Calculated properties

Formula, Space group, Functional, Result
Sr2RuZn6, #164, DFT (r2SCAN), imaginary part of the interband dielectric function at 0.5 eV 89; imaginary part of the interband dielectric function at 0.75 eV 66; imaginary part of the interband dielectric function at 1 eV 34; imaginary part of the interband dielectric function at 1.25 eV 28; imaginary part of the interband dielectric function at 1.5 eV 26; imaginary part of the interband dielectric function at 2 eV 19
Ta6Cr7, #166, DFT (r2SCAN), imaginary part of the interband dielectric function at 3 eV 21; imaginary part of the interband dielectric function at 5 eV 9.9
La8SiSe4S3, R-3m, r2SCAN+rVV10, imaginary part of the interband dielectric function at 0.5 eV 46; imaginary part of the interband dielectric function at 0.75 eV 15; imaginary part of the interband dielectric function at 1 eV 5.9; imaginary part of the interband dielectric function at 1.25 eV 3.2; imaginary part of the interband dielectric function at 1.5 eV 2.6; imaginary part of the interband dielectric function at 2 eV 3.7
ScCo3GeC, #191, DFT (r2SCAN), imaginary part of the interband dielectric function at 0.5 eV 35; imaginary part of the interband dielectric function at 0.75 eV 46; imaginary part of the interband dielectric function at 1 eV 33; imaginary part of the interband dielectric function at 1.25 eV 22; imaginary part of the interband dielectric function at 1.5 eV 28; imaginary part of the interband dielectric function at 2 eV 23
Ag2Au2In, C2/m, DFT (r2SCAN), imaginary part of the interband dielectric function at 0.5 eV 125; imaginary part of the interband dielectric function at 0.75 eV 49; imaginary part of the interband dielectric function at 1 eV 27; imaginary part of the interband dielectric function at 1.25 eV 13; imaginary part of the interband dielectric function at 1.5 eV 9.2; imaginary part of the interband dielectric function at 2 eV 10
ScNiCuAl, F-43m, DFT (r2SCAN), imaginary part of the interband dielectric function at 3 eV 8.4; imaginary part of the interband dielectric function at 5 eV 9.9
Hf6IrSe2, P-62m, DFT (r2SCAN), imaginary part of the interband dielectric function at 0.5 eV 52; imaginary part of the interband dielectric function at 0.75 eV 62; imaginary part of the interband dielectric function at 1 eV 42; imaginary part of the interband dielectric function at 1.25 eV 26; imaginary part of the interband dielectric function at 1.5 eV 33; imaginary part of the interband dielectric function at 2 eV 25
DyRu2SiC, #63, DFT (r2SCAN), imaginary part of the interband dielectric function at 3 eV 16; imaginary part of the interband dielectric function at 5 eV 8.6
Na3B20, #65, DFT (r2SCAN), imaginary part of the interband dielectric function at 3 eV 0.60; imaginary part of the interband dielectric function at 5 eV 9.0
YScIr, P-62m, DFT (r2SCAN), imaginary part of the interband dielectric function at 0.5 eV 39; imaginary part of the interband dielectric function at 0.75 eV 17; imaginary part of the interband dielectric function at 1 eV 23; imaginary part of the interband dielectric function at 1.25 eV 21; imaginary part of the interband dielectric function at 1.5 eV 21; imaginary part of the interband dielectric function at 2 eV 18
Al3TiN4, #221, DFT (r2SCAN), imaginary part of the interband dielectric function at 3 eV 0.71; imaginary part of the interband dielectric function at 5 eV 1.9
CaMg3Ag2, #194, DFT (r2SCAN), imaginary part of the interband dielectric function at 0.5 eV 71; imaginary part of the interband dielectric function at 0.75 eV 30; imaginary part of the interband dielectric function at 1 eV 18; imaginary part of the interband dielectric function at 1.25 eV 25; imaginary part of the interband dielectric function at 1.5 eV 26; imaginary part of the interband dielectric function at 2 eV 12
LaTaN2, #166, DFT (r2SCAN), imaginary part of the interband dielectric function at 0.5 eV 54; imaginary part of the interband dielectric function at 0.75 eV 24; imaginary part of the interband dielectric function at 1 eV 22; imaginary part of the interband dielectric function at 1.25 eV 21; imaginary part of the interband dielectric function at 1.5 eV 24; imaginary part of the interband dielectric function at 2 eV 7.9
Sc2CoNiAl, Imm2, DFT (r2SCAN), imaginary part of the interband dielectric function at 3 eV 15; imaginary part of the interband dielectric function at 5 eV 6.8
EuCuAs, #194, DFT (r2SCAN), imaginary part of the interband dielectric function at 3 eV 11; imaginary part of the interband dielectric function at 5 eV 7.2
VNi5Ga4, #123, DFT (r2SCAN), imaginary part of the interband dielectric function at 3 eV 11; imaginary part of the interband dielectric function at 5 eV 9.6
Pu3SnC, #221, DFT (r2SCAN), imaginary part of the interband dielectric function at 0.5 eV 10; imaginary part of the interband dielectric function at 0.75 eV 18; imaginary part of the interband dielectric function at 1 eV 24; imaginary part of the interband dielectric function at 1.25 eV 21; imaginary part of the interband dielectric function at 1.5 eV 16; imaginary part of the interband dielectric function at 2 eV 19
Sc3IrSi3, #12, DFT (r2SCAN), imaginary part of the interband dielectric function at 0.5 eV 62; imaginary part of the interband dielectric function at 0.75 eV 42; imaginary part of the interband dielectric function at 1 eV 25; imaginary part of the interband dielectric function at 1.25 eV 19; imaginary part of the interband dielectric function at 1.5 eV 14; imaginary part of the interband dielectric function at 2 eV 14
Pd2ZrTe3, #11, r2SCAN+rVV10, imaginary part of the interband dielectric function at 0.5 eV 44; imaginary part of the interband dielectric function at 0.75 eV 24; imaginary part of the interband dielectric function at 1 eV 12; imaginary part of the interband dielectric function at 1.25 eV 8.3; imaginary part of the interband dielectric function at 1.5 eV 5.7; imaginary part of the interband dielectric function at 2 eV 6.6
Y2Ir5Ga4, Fmmm, DFT (r2SCAN), imaginary part of the interband dielectric function at 0.5 eV 78; imaginary part of the interband dielectric function at 0.75 eV 72; imaginary part of the interband dielectric function at 1 eV 36; imaginary part of the interband dielectric function at 1.25 eV 26; imaginary part of the interband dielectric function at 1.5 eV 19; imaginary part of the interband dielectric function at 2 eV 16
MgPdPt, Pnma, DFT (r2SCAN), imaginary part of the interband dielectric function at 0.5 eV 64; imaginary part of the interband dielectric function at 0.75 eV 44; imaginary part of the interband dielectric function at 1 eV 33; imaginary part of the interband dielectric function at 1.25 eV 29; imaginary part of the interband dielectric function at 1.5 eV 25; imaginary part of the interband dielectric function at 2 eV 20
Tl3BiSe4, R-3m, r2SCAN+rVV10, imaginary part of the interband dielectric function at 0.5 eV 1.1; imaginary part of the interband dielectric function at 0.75 eV 4.1; imaginary part of the interband dielectric function at 1 eV 28; imaginary part of the interband dielectric function at 1.25 eV 14; imaginary part of the interband dielectric function at 1.5 eV 13; imaginary part of the interband dielectric function at 2 eV 14
SrPd4Bi2, #136, DFT (r2SCAN), imaginary part of the interband dielectric function at 0.5 eV 64; imaginary part of the interband dielectric function at 0.75 eV 59; imaginary part of the interband dielectric function at 1 eV 40; imaginary part of the interband dielectric function at 1.25 eV 28; imaginary part of the interband dielectric function at 1.5 eV 27; imaginary part of the interband dielectric function at 2 eV 15
La3Pd20Ge6, Fm-3m, DFT (r2SCAN), imaginary part of the interband dielectric function at 0.5 eV 75; imaginary part of the interband dielectric function at 0.75 eV 30; imaginary part of the interband dielectric function at 1 eV 29; imaginary part of the interband dielectric function at 1.25 eV 31; imaginary part of the interband dielectric function at 1.5 eV 23; imaginary part of the interband dielectric function at 2 eV 14